Calculated properties

PBEsol+SOC predicts that Hf5CrN6 [C2/m] (remark: not the ground state) has a total magnetic moment per formula unit of 0.00 μB. r2SCAN predicts that the rhodium antimonide Rh$_2$Sb [Pnma, no. 62] has a total magnetic moment per formula unit of 0.00 μB. r2SCAN gives the thallium titanium oxide Tl$_2$Ti$_2$O$_7$ [C2/m, no. 12] a total magnetic moment per formula unit of 0.00 μB. HSE06+D3 predicts that indium monoselenide [R3m, no. 160] has a total magnetic moment per formula unit of 0.00 μB. r2SCAN gives the cobalt ruthenium phosphide CoRuP [Pnma, no. 62] a total magnetic moment per formula unit of 1.97 μB. r2SCAN gives Co9H [Immm] a total magnetic moment per formula unit of 16.44 μB. r2SCAN gives RhOCl [P6$_3$mc, no. 186] a total magnetic moment per formula unit of 0.00 μB. OFR2 predicts that barium plutonate [Pm$\bar{3}$m, no. 221] (remark: other calculations of this phase find no net moment) has a total magnetic moment per formula unit of 4.0 μB. r2SCAN gives Mo4SiP [P4/mcc] a total magnetic moment per formula unit of 0.00 μB. r2SCAN+rVV10 predicts that GeNbSe [P4/nmm, no. 129] has a total magnetic moment per formula unit of 0.00 μB. r2SCAN predicts that Sc3Mg [P63/mmc] has a total magnetic moment per formula unit of 1.77 μB. PBEsol gives L12 MnPt3 [Pm-3m] a total magnetic moment per formula unit of 4.18 μB. sX-LDA predicts that the thallium cadmium chromium bromide TlCdCrBr$_6$ [P312, no. 149] (remark: another spin order may be lower) has a total magnetic moment per formula unit of 3.00 μB. HSE06 predicts that the potassium dysprosium zinc oxide KDyZnO$_3$ [Cmcm, no. 63] (remark: 4f moments left out) has a total magnetic moment per formula unit of 0.00 μB. r2SCAN gives ZnSnSiO$_5$ [Pnnm, no. 58] a total magnetic moment per formula unit of 0.00 μB. r2SCAN gives MnNiCu intermetallic [I4mm, no. 107] (remark: another spin order may be lower) a total magnetic moment per formula unit of 4.31 μB. PBE predicts that the potassium magnesium iridium oxide K$_2$MgIrO$_6$ [Fm$\bar{3}$m, no. 225] has a total magnetic moment per formula unit of 0.00 μB. r2SCAN predicts that Ga3C [P6/mmm] has a total magnetic moment per formula unit of 0.00 μB. r2SCAN gives CaNiGa$_4$ intermetallic [Cmcm, no. 63] a total magnetic moment per formula unit of 0.00 μB. r2SCAN gives Ba5Pt [Pmma] a total magnetic moment per formula unit of 0.5 μB. r2SCAN predicts that the palladium indium phosphide Pd$_5$InP [P4/mmm, no. 123] has a total magnetic moment per formula unit of 0.00 μB. WC gives B2 cobalt monosilicide a total magnetic moment per formula unit of 0.52 μB. PBE predicts that the magnesium iron aluminum boride MgFe$_{20}$Al$_2$B$_6$ [Fm$\bar{3}$m, no. 225] (remark: another spin order may be lower) has a total magnetic moment per formula unit of 38.74 μB. r2SCAN predicts that the lithium strontium vanadium oxide LiSr$_3$VO$_6$ [R$\bar{3}$c, no. 167] has a total magnetic moment per formula unit of 0.00 μB.